Simulation summary

r²SCAN+rVV10 gives Cs2NaGeSb2 [Ibam] an EFG tensor eigenvalue Vzz for Sb of -28.0 ×10²¹ V/m², a ηQ(Sb) of 0.49, a size of the Sb NMR quadrupolar coupling CQ of 368 MHz and a Sb NQR frequency ν_NQR (highest line) of 106 MHz.
r²SCAN predicts that tetragonal AgCa2FeN [P4/mmm, no. 123] has an EFG tensor eigenvalue Vzz for Ag of -1.90 ×10²¹ V/m², a ηQ(Ag) of 0.00, an EFG tensor eigenvalue Vzz for N of -1.52 ×10²¹ V/m², a ηQ(N) of 0.00, a size of the N NMR quadrupolar coupling CQ of 0.750 MHz and a N NQR frequency ν_NQR (highest line) of 0.562 MHz.
r²SCAN+U predicts that orthorhombic AgCsF6Fe [Pnma, no. 62] has an EFG tensor eigenvalue Vzz for Fe of 4.64 ×10²¹ V/m² and a ηQ(Fe) of 0.39.
r²SCAN+U predicts that monoclinic Co2O6PaRb3 [C2/m, no. 12] has an EFG tensor eigenvalue Vzz for Co of 8.01 ×10²¹ V/m², a ηQ(Co) of 0.05, a size of the Co NMR quadrupolar coupling CQ of 81.4 MHz and a Co NQR frequency ν_NQR (highest line) of 17.4 MHz.
r²SCAN predicts that hexagonal Ni3RhTi3 [P63/m, no. 176] has an EFG tensor eigenvalue Vzz for Ti of 1.79 ×10²¹ V/m², a ηQ(Ti) of 0.03, a size of the Ti NMR quadrupolar coupling CQ of 10.7 MHz, a Ti NQR frequency ν_NQR (highest line) of 2.29 MHz, an EFG tensor eigenvalue Vzz for Ni of 5.52 ×10²¹ V/m² and a ηQ(Ni) of 0.65.
r²SCAN+U predicts that orthorhombic F4MnV [Cmmm, no. 65] has an EFG tensor eigenvalue Vzz for Mn of 2.20 ×10²¹ V/m², a ηQ(Mn) of 0.38, a size of the Mn NMR quadrupolar coupling CQ of 17.6 MHz, a Mn NQR frequency ν_NQR (highest line) of 5.14 MHz, an EFG tensor eigenvalue Vzz for V of 1.62 ×10²¹ V/m² and a ηQ(V) of 0.59.
r²SCAN gives tetragonal CuRuZn [P4/nmm, no. 129] an EFG tensor eigenvalue Vzz for Cu of 0.55 ×10²¹ V/m², a ηQ(Cu) of 0.00, a size of the Cu NMR quadrupolar coupling CQ of 2.92 MHz, a Cu NQR frequency ν_NQR (highest line) of 1.46 MHz, an EFG tensor eigenvalue Vzz for Zn of -0.65 ×10²¹ V/m² and a ηQ(Zn) of 0.00.
r²SCAN gives RbHg2 [Imma] an EFG tensor eigenvalue Vzz for Rb of 1.04 ×10²¹ V/m², a ηQ(Rb) of 0.35, a size of the Rb NMR quadrupolar coupling CQ of 3.36 MHz and a Rb NQR frequency ν_NQR (highest line) of 1.71 MHz.
r²SCAN predicts that tetragonal CoPrSb2 [P4/nmm, no. 129] has an EFG tensor eigenvalue Vzz for Co of 2.09 ×10²¹ V/m², a ηQ(Co) of 0.96, a size of the Co NMR quadrupolar coupling CQ of 21.3 MHz and a Co NQR frequency ν_NQR (highest line) of 4.10 MHz.
r²SCAN+rVV10 predicts that triclinic BaF12Rh2 [P-1, no. 2] has an EFG tensor eigenvalue Vzz for Ba of -3.21 ×10²¹ V/m², a ηQ(Ba) of 0.96, a size of the Ba NMR quadrupolar coupling CQ of 18.3 MHz, a Ba NQR frequency ν_NQR (highest line) of 10.5 MHz, an EFG tensor eigenvalue Vzz for Rh of 22.0 ×10²¹ V/m² and a ηQ(Rh) of 0.04.
r²SCAN predicts that monoclinic Ca6Cu2Rh [P21/c, no. 14] has an EFG tensor eigenvalue Vzz for Rh of 2.22 ×10²¹ V/m², a ηQ(Rh) of 0.20, an EFG tensor eigenvalue Vzz for Cu of 1.58 ×10²¹ V/m², a ηQ(Cu) of 0.92, a size of the Cu NMR quadrupolar coupling CQ of 8.41 MHz and a Cu NQR frequency ν_NQR (highest line) of 4.76 MHz.
r²SCAN gives BaGe2 [P4332] an EFG tensor eigenvalue Vzz for Ba of 4.60 ×10²¹ V/m², a ηQ(Ba) of 0.00, a size of the Ba NMR quadrupolar coupling CQ of 26.3 MHz, a Ba NQR frequency ν_NQR (highest line) of 13.1 MHz, an EFG tensor eigenvalue Vzz for Ge of -11.7 ×10²¹ V/m² and a ηQ(Ge) of 0.00.